DFT results

La6Ni2Ga [Immm, No. 71] was studied in DFT-r2SCAN, where its average net Bader charge per La atom equals 0.78 e, its average net Bader charge per Ni atom equals -1.50 e and its average net Bader charge per Ga atom equals -1.66 e.
Within DFT-r2SCAN, SrPtSn2Ge [I4mm] is found to have an average net Bader charge per Sr atom of 1.43 e, an average net Bader charge per Pt atom of -1.38 e, an average net Bader charge per Sn atom of 0.19 e and an average net Bader charge per Ge atom of -0.44 e.